Calculated properties

Ca₂F₆Mn in P4₂/mnm, tetragonal / r2SCAN+U / mean Mn spin magnetic moment including the spin polarization it induces 5 μB
elemental manganese (Mn) in Im-3m, cubic / r2SCAN / mean Mn spin magnetic moment including the spin polarization it induces 3.86 μB
CrSe₃Th in Pnma, orthorhombic / r2SCAN / mean Cr spin magnetic moment including the spin polarization it induces 4 μB
CuLi₂O₁₂P₄ in P-1, triclinic / r2SCAN+U / mean Cu spin magnetic moment including the spin polarization it induces 1 μB
Ir₃RhV₂ in Cmmm, orthorhombic / r2SCAN / mean V spin magnetic moment including the spin polarization it induces 0.42 μB
Au₂GaNiO₄ in P-3m1, trigonal / r2SCAN / mean Ni spin magnetic moment including the spin polarization it induces 1.11 μB
CoCuGaHf in F-43m, cubic / r2SCAN / mean Co spin magnetic moment including the spin polarization it induces 1.29 μB
beta-titanous chloride in P6₃/mcm, hexagonal / r2SCAN+U+rVV10 / mean Ti spin magnetic moment including the spin polarization it induces 1 μB
Ba2NiTeO6 in R-3m / r2SCAN+U / mean Ni spin magnetic moment including the spin polarization it induces 2 μB
AgCaFeLaO₆ in Pc, monoclinic / r2SCAN+U / mean Fe spin magnetic moment including the spin polarization it induces 4 μB
AuPdTi₂ in P4/mmm, tetragonal / r2SCAN / mean Ti spin magnetic moment including the spin polarization it induces 0.97 μB
CaMo₂O₄ in Fd-3m, cubic / r2SCAN / mean Mo spin magnetic moment including the spin polarization it induces 2.74 μB
Br₂Cl₄NbTl₂ in C2/m, monoclinic / r2SCAN+rVV10 / mean Nb spin magnetic moment including the spin polarization it induces 1 μB
Fe₂LiO₁₀P₃ in P2₁/m, monoclinic / r2SCAN+U / mean Fe spin magnetic moment including the spin polarization it induces 4 μB
spinel Cr₄InLiO₈ / r2SCAN+U / mean Cr spin magnetic moment including the spin polarization it induces 3 μB
VS2 in R-3m / r2SCAN / mean V spin magnetic moment including the spin polarization it induces 0.98 μB